First-principles data

Within an optimally tuned hybrid (PBE-based, with a spin-orbit correction), cubic cesium lead bromide (Pm-3m) is found to have a computed energy difference ΔEg between the smallest direct and fundamental band gaps using the optimally tuned (OT) hybrid of 0.00 eV.
Within an optimally tuned hybrid (PBE-based, with a spin-orbit correction), TlHg2GaSe4 (I222) is found to have a computed energy difference ΔEg between the smallest direct and fundamental band gaps using the optimally tuned (OT) hybrid of 0.57 eV.
tetragonal MoCu2Se4 (I-42m) was studied in an optimally tuned hybrid (PBE-based, with a spin-orbit correction), where its computed energy difference ΔEg between the smallest direct and fundamental band gaps using the optimally tuned (OT) hybrid equals 0.26 eV.
Within an optimally tuned hybrid (PBE-based, with a spin-orbit correction), triclinic Al2Ag6Ge2O9 (P1) is found to have a computed energy difference ΔEg between the smallest direct and fundamental band gaps using the optimally tuned (OT) hybrid of 0.11 eV.
tetragonal BaRb4As2Se (I4/mcm) was studied in an optimally tuned hybrid (PBE-based, with a spin-orbit correction), where its computed energy difference ΔEg between the smallest direct and fundamental band gaps using the optimally tuned (OT) hybrid equals 0.46 eV.
Within an optimally tuned hybrid (PBE-based, with a spin-orbit correction), M-type lutetium tantalate is found to have a computed energy difference ΔEg between the smallest direct and fundamental band gaps using the optimally tuned (OT) hybrid of 0.14 eV.